Simulation summary

formula	symmetry	method	result
WTa₄GeB₂	I4/mcm	r²SCAN	5d-projected local density of states at the Fermi level per eV per tantalum atom 0.32; 5d-projected local density of states at the Fermi level per eV per tungsten atom 0.23; 4s-projected local density of states at the Fermi level per eV per germanium atom 0.010; 4p-projected local density of states at the Fermi level per eV per germanium atom 0.022; 2p-projected local density of states at the Fermi level per eV per boron atom 0.057
RuNiScY	F4̄3m	r²SCAN	4d-projected local density of states at the Fermi level per eV per yttrium atom 0.26; 3d-projected local density of states at the Fermi level per eV per scandium atom 0.23; 3d-projected local density of states at the Fermi level per eV per nickel atom 0.34; 4d-projected local density of states at the Fermi level per eV per ruthenium atom 0.25
Cu₂SbSe₃	C2/m	r2SCAN+rVV10	3d-projected local density of states at the Fermi level per eV per copper atom 0.48; 5s-projected local density of states at the Fermi level per eV per antimony atom 0.16; 5p-projected local density of states at the Fermi level per eV per antimony atom 0.084; 4p-projected local density of states at the Fermi level per eV per selenium atom 0.65
Pt₃Mn₂Sr	P6/mmm	r²SCAN	4d-projected local density of states at the Fermi level per eV per strontium atom 0.56; 3d-projected local density of states at the Fermi level per eV per manganese atom 0.38; 5d-projected local density of states at the Fermi level per eV per platinum atom 0.24
YIrB	P-6m2	r²SCAN	4d-projected local density of states at the Fermi level per eV per yttrium atom 0.91; 5d-projected local density of states at the Fermi level per eV per iridium atom 0.61; 2p-projected local density of states at the Fermi level per eV per boron atom 0.43
Sc₈OS₃	R3̄m	r²SCAN	3d-projected local density of states at the Fermi level per eV per scandium atom 0.84; 2p-projected local density of states at the Fermi level per eV per oxygen atom 0.055; 3p-projected local density of states at the Fermi level per eV per sulfur atom 0.048
Hf3Fe2Ru	P4/mmm	r²SCAN	5d-projected local density of states at the Fermi level per eV per hafnium atom 0.16; 3d-projected local density of states at the Fermi level per eV per iron atom 0.23; 4d-projected local density of states at the Fermi level per eV per ruthenium atom 0.069
AgZrSc₂	P4/mmm	r²SCAN	3d-projected local density of states at the Fermi level per eV per scandium atom 1.01; 4d-projected local density of states at the Fermi level per eV per zirconium atom 1.14; 4d-projected local density of states at the Fermi level per eV per silver atom 0.039
Au₂Ti	I4/mmm	r²SCAN	3d-projected local density of states at the Fermi level per eV per titanium atom 1.01; 5d-projected local density of states at the Fermi level per eV per gold atom 0.046
NiPt6Cu	P4/mmm	r²SCAN	3d-projected local density of states at the Fermi level per eV per nickel atom 1.32; 5d-projected local density of states at the Fermi level per eV per platinum atom 0.81; 3d-projected local density of states at the Fermi level per eV per copper atom 0.17
PtRuTi₂	P4/mmm	r²SCAN	3d-projected local density of states at the Fermi level per eV per titanium atom 1.40; 4d-projected local density of states at the Fermi level per eV per ruthenium atom 0.45; 5d-projected local density of states at the Fermi level per eV per platinum atom 0.49
Ta₄BTe₄	Pbam	r2SCAN+rVV10	5d-projected local density of states at the Fermi level per eV per tantalum atom 0.62; 2p-projected local density of states at the Fermi level per eV per boron atom 0.007; 5s-projected local density of states at the Fermi level per eV per tellurium atom 0.003; 5p-projected local density of states at the Fermi level per eV per tellurium atom 0.35
Fe₄LaCa₃O₁₂	Pm	r2SCAN+U	3d-projected local density of states at the Fermi level per eV per calcium atom 0.001; 5d-projected local density of states at the Fermi level per eV per lanthanum atom 0.002; 4f-projected local density of states at the Fermi level per eV per lanthanum atom 0.001; 3d-projected local density of states at the Fermi level per eV per iron atom 0.041; 2p-projected local density of states at the Fermi level per eV per oxygen atom 0.036
TaZrS₄	P2/m	r2SCAN+rVV10	4d-projected local density of states at the Fermi level per eV per zirconium atom 0.52; 5d-projected local density of states at the Fermi level per eV per tantalum atom 0.94; 3p-projected local density of states at the Fermi level per eV per sulfur atom 0.13
Pd₉TiZr₂	P4/mmm	r²SCAN	4d-projected local density of states at the Fermi level per eV per zirconium atom 0.15; 3d-projected local density of states at the Fermi level per eV per titanium atom 1.30; 4d-projected local density of states at the Fermi level per eV per palladium atom 0.043
Ga₂AgCu₂Sc	P3̄m1	r²SCAN	3d-projected local density of states at the Fermi level per eV per scandium atom 1.07; 3d-projected local density of states at the Fermi level per eV per copper atom 0.14; 4d-projected local density of states at the Fermi level per eV per silver atom 0.087; 4s-projected local density of states at the Fermi level per eV per gallium atom 0.034; 4p-projected local density of states at the Fermi level per eV per gallium atom 0.46
Bi₂AuY₆	P6̄2m	r2SCAN+rVV10	4d-projected local density of states at the Fermi level per eV per yttrium atom 0.72; 5d-projected local density of states at the Fermi level per eV per gold atom 0.081; 6s-projected local density of states at the Fermi level per eV per bismuth atom 0.013; 6p-projected local density of states at the Fermi level per eV per bismuth atom 0.084
AuCu₅	Cmmm	r²SCAN	3d-projected local density of states at the Fermi level per eV per copper atom 0.10; 5d-projected local density of states at the Fermi level per eV per gold atom 0.092
Zn₅Pt₃Y₂	Cmc2₁	r²SCAN	4d-projected local density of states at the Fermi level per eV per yttrium atom 0.77; 5d-projected local density of states at the Fermi level per eV per platinum atom 0.15; 3d-projected local density of states at the Fermi level per eV per zinc atom 0.007
ZnCu₃Pt₂	P2₁/m	r²SCAN	5d-projected local density of states at the Fermi level per eV per platinum atom 0.30; 3d-projected local density of states at the Fermi level per eV per copper atom 0.13; 3d-projected local density of states at the Fermi level per eV per zinc atom 0.012
CuAgSbTe₃	P2₁/m	r2SCAN+rVV10	4d-projected local density of states at the Fermi level per eV per silver atom 0.18; 3d-projected local density of states at the Fermi level per eV per copper atom 0.18; 5s-projected local density of states at the Fermi level per eV per antimony atom 0.080; 5p-projected local density of states at the Fermi level per eV per antimony atom 0.15; 5s-projected local density of states at the Fermi level per eV per tellurium atom 0.011; 5p-projected local density of states at the Fermi level per eV per tellurium atom 0.59
Zn₈AuSc₃	R3m	r²SCAN	3d-projected local density of states at the Fermi level per eV per scandium atom 1.10; 5d-projected local density of states at the Fermi level per eV per gold atom 0.055; 3d-projected local density of states at the Fermi level per eV per zinc atom 0.012
Sn₄Rh₅Ca₂	Fmmm	r²SCAN	3d-projected local density of states at the Fermi level per eV per calcium atom 0.19; 4d-projected local density of states at the Fermi level per eV per rhodium atom 0.42; 5s-projected local density of states at the Fermi level per eV per tin atom 0.046; 5p-projected local density of states at the Fermi level per eV per tin atom 0.32
Zn₄VZr	F4̄3m	r²SCAN	4d-projected local density of states at the Fermi level per eV per zirconium atom 0.65; 3d-projected local density of states at the Fermi level per eV per vanadium atom 0.86; 3d-projected local density of states at the Fermi level per eV per zinc atom 0.010